AgTaS3 (Cmcm, No. 63) by r²SCAN + SOC (remark: The undoped crystal's own electrons and holes change the coefficient by 10 μV/K or more up to 10¹⁹ per cm³ at 300 K, up to 10²⁰ at 600 K and up to 10²⁰ at 900 K, and the second set's often at heavier doping and lower temperature too. Those values hang on the gap, and on giving electrons and holes the same relaxation time. r2SCAN usually makes a gap too narrow. HSE06 gives these bands a gap of 0.41 eV) => undoped Seebeck coefficient (a, 300 K) -59 μV/K, undoped Seebeck coefficient (a, 600 K) -49 μV/K, undoped Seebeck coefficient (a, 900 K) -55 μV/K, undoped Seebeck coefficient (b, 300 K) -53 μV/K, undoped Seebeck coefficient (b, 600 K) -39 μV/K, undoped Seebeck coefficient (b, 900 K) -30 μV/K
CaTiN2 (Pmmn, No. 59) by r²SCAN + SOC (remark: The undoped crystal's own electrons and holes change the coefficient by 10 μV/K or more up to 10¹⁸ per cm³ at 900 K, and the second set's often at heavier doping and lower temperature too. Those values hang on the gap, and on giving electrons and holes the same relaxation time. r2SCAN usually makes a gap too narrow. HSE06 gives these bands a gap of 1.84 eV) => undoped Seebeck coefficient (600 K) -282 μV/K, undoped Seebeck coefficient (900 K) -172 μV/K